| Formula | Space group | Functional | Remark | Result |
|---|---|---|---|---|
| full-Heusler SnCo2Sc | - | HSE | doubtful | unit cell volume 260.1 Å³; number of atoms in the cell 16; volume per atom 16.25 Å³ |
| tetragonal In6Pd | P4/mmm, #123 | GGA-PBEsol | - | unit cell volume (7 atoms) 168.1 Å³ |
| trigonal Os21Mn2Ti5 | P-3m1, #164 | GGA-PBE | - | unit cell volume 400.7 Å³; number of formula units Z 1 |
| cubic NbTa | Fd-3m, #227 | PET-OMat-S (machine-learned potential) | - | unit cell volume 292.8 Å³; number of atoms in the cell 16; volume per atom 18.30 Å³ |
| rock-salt PbSe | - | GGA-PBE | - | unit cell volume (Z = 4) 239.7 Å³ |
| monoclinic CSi9 | Cm, #8 | Tersoff (force field) | - | unit cell volume (20 atoms) 350.0 Å³ |
| orthorhombic Sr3PSb | Pmmn, #59 | PET-OMAD-S (machine-learned potential) | - | unit cell volume 330.9 Å³; number of atoms in the cell 10 |
| pyrite-type PtSb2 | Pa-3, #205 | PET-MAD-S 1.6 (machine-learned potential) | - | unit cell volume 276.7 Å³; number of atoms in the cell 12 |
| orthorhombic Bi2SnSe4 | Fmmm, #69 | GFN1-xTB (tight binding) | - | unit cell volume (28 atoms) 709.4 Å³ |
| rhombohedral GaY4N5 | R3m, #160 | GGA-PBEsol | - | unit cell volume (hexagonal axes) 497.7 Å³; number of atoms in the cell 30; volume per atom 16.59 Å³ |
| hexagonal AlHf4C3 | P63/mmc, #194 | GGA-PBEsol | - | unit cell volume (16 atoms) 230.1 Å³ |
| cubic SnO | F-43m, #216 | DFT-LDA | - | unit cell volume (8 atoms) 150.3 Å³; volume per atom 18.79 Å³ |
| hexagonal PF5 | P63/mmc, #194 | HSE06+D3 | doubtful: two programs disagree under rVV10 | unit cell volume (12 atoms) 164.6 Å³ |
| Pt6Zn5Al | Immm | r²SCAN | - | unit cell volume 339.8 Å³; number of atoms in the cell 24; volume per atom 14.16 Å³ |
| NaLiSi4N6 | Cm | r2SCAN+D3(BJ) | - | unit cell volume (24 atoms) 241.2 Å³; volume per atom 10.05 Å³ |
| monoclinic Au7Pd5 | C2/m, #12 | r²SCAN | - | unit cell volume 393.1 Å³; number of formula units Z 2; volume per atom 16.38 Å³ |
| Hf2TiTe3H6 | Cm | GGA-PBEsol | - | unit cell volume 307.4 Å³; number of formula units Z 2 |
| tetragonal NbAs | I41md, #109 | GGA-PBEsol | - | unit cell volume 137.2 Å³; number of formula units Z 4 |
| cubic RaBa3F8 | Pm-3m, #221 | r2SCAN-L | - | unit cell volume (Z = 1) 240.8 Å³; volume per atom 20.07 Å³ |
| tetragonal ZnCd2MgTe4 | I-4, #82 | PET-OMAD-S+D3(BJ) (machine-learned potential) | - | unit cell volume 498.0 Å³; number of atoms in the cell 16 |
| orthorhombic ZnSiO3 | Pnma, #62 | MACE-MPA-0 (machine-learned potential) | - | unit cell volume (Z = 4) 171.9 Å³; volume per atom 8.596 Å³ |
| Ga2Al2As3Sb | Cmm2 | r²SCAN | - | unit cell volume 389.5 Å³; number of atoms in the cell 16 |
| kesterite-type ZnCu2SiS4 | - | PET-MAD-S 1.6 (machine-learned potential) | - | unit cell volume 287.0 Å³; number of formula units Z 2 |
| monoclinic Pt2GeSi | Cm, #8 | WC | - | unit cell volume (8 atoms) 134.4 Å³ |
| tetragonal Cu2BaP4 | I4/mmm, #139 | r²SCAN | - | unit cell volume 265.0 Å³; number of atoms in the cell 14 |
| hexagonal Zn2HgTe3 | P63mc, #186 | GGA-PBE | - | unit cell volume (12 atoms) 386.5 Å³ |
| ZrPd3Si5 | Imm2 | r²SCAN | - | unit cell volume 306.8 Å³; number of atoms in the cell 18 |
| tetragonal Bi2YLa | P4/mmm, #123 | PET-OMat-S (machine-learned potential) | - | unit cell volume (Z = 1) 138.1 Å³ |
| monoclinic ScGe3Nb10S20 | C2/m, #12 | r²SCAN | - | unit cell volume (Z = 2) 1312 Å³ |
| GdPd3Te6 | R-3 | r2SCAN+rVV10 | - | unit cell volume (hexagonal axes) 828.3 Å³; number of formula units Z 3; volume per atom 27.61 Å³ |
| triclinic CdCO2I2 | P-1, #2 | r2SCAN+rVV10 | - | unit cell volume (12 atoms) 310.1 Å³; volume per atom 25.84 Å³ |
| cubic IrCu2Ti | Fm-3m, #225 | PBEsol+SOC | - | unit cell volume 208.9 Å³; number of formula units Z 4 |